DFT results

Within HSE06, LiZrPtAl [F-43m, cubic] is found to have a calculated least direct gap of 2.21 eV and a calculated band gap with spin-orbit coupling of 1.73 eV. Lu2Cu(SO4)2(TeO3)2 [P-1] was studied in r2SCAN, where its calculated least direct gap equals 1.71 eV and its calculated band gap with spin-orbit coupling equals 1.70 eV. Within r2SCAN, NaSr3OsO6 [R-3c] is found to have a calculated least direct gap of 1.56 eV and a calculated band gap with spin-orbit coupling of 1.21 eV. Within HSE06, K4ZnW3O12 [P-1, triclinic] is found to have a calculated least direct gap of 6.18 eV, a calculated band gap with spin-orbit coupling of 6.12 eV and a calculated least direct gap with spin-orbit coupling of 6.18 eV. NaCoGaF6 [P-31c, trigonal] was studied in HSE06, where its calculated least direct gap equals 5.14 eV. TbHI2 [R3m, rhombohedral] was studied in HSE06 (remark: 4f levels left out), where its calculated least direct gap equals 4.07 eV. Within HSE06, Co-1212 (Sr2YCu2CoO7) is found to have a calculated least direct gap of 2.94 eV. AgCuZnGeTe4 [I-4, tetragonal] was studied in HSE06, where its calculated least direct gap equals 0.37 eV. Zr2TiSe6 [C2/m, monoclinic] was studied in GW (G0W0 from HSE06), where its calculated least direct gap equals 1.00 eV, its quasiparticle weight at valence top equals 0.77, its quasiparticle weight at conduction bottom equals 0.74, its calculated band gap with spin-orbit coupling equals 0.77 eV and its calculated least direct gap with spin-orbit coupling equals 0.84 eV. LiYMo2O8 [I-4] was studied in HSE06, where its calculated least direct gap equals 4.62 eV and its calculated band gap with spin-orbit coupling equals 4.61 eV. Within HSE06, Cs2AgNbS4 [Fddd, orthorhombic] is found to have a calculated least direct gap of 3.27 eV and a calculated band gap with spin-orbit coupling of 3.16 eV. hexagonal yttrium monoaluminate [P63/mmc, hexagonal] (with r2SCAN cell and atomic positions) was studied in an optimally tuned hybrid with spin-orbit coupling, where its calculated least direct gap equals 6.87 eV. Within HSE06, Nd3Si2S8I [C2/c, monoclinic] (remark: 4f levels left out) is found to have a calculated least direct gap of 3.52 eV, a calculated band gap with spin-orbit coupling of 3.42 eV and a calculated least direct gap with spin-orbit coupling of 3.44 eV. FeGeSbO6 [P42nm, tetragonal] was studied in GW (G0W0 from r2SCAN), where its calculated least direct gap equals 3.42 eV, its calculated band gap with spin-orbit coupling equals 3.42 eV, its quasiparticle weight at valence top equals 0.74 and its quasiparticle weight at conduction bottom equals 0.67. Within r2SCAN, K2MnRh2S6 [C2/m, monoclinic] is found to have a calculated least direct gap of 1.12 eV. Pb4Sn2Ta2O13 [Imm2, orthorhombic] was studied in HSE06, where its calculated least direct gap equals 3.02 eV, its calculated band gap with spin-orbit coupling equals 2.34 eV and its calculated least direct gap with spin-orbit coupling equals 2.89 eV.